PBEsol gives Ba2ZnUO6 (Fm-3m) a theoretical minimum vertical band gap of 1.738 eV.

PBEsol gives a sheet of WSTe a theoretical minimum vertical band gap of 1.571 eV.